DFT results

According to r2SCAN meta-GGA, Ti₂Fe₂Rh₂InAl (P4̄m2, No. 115) has an imaginary part of the interband dielectric function at 3 eV of 19 and an imaginary part of the interband dielectric function at 5 eV of 9.4.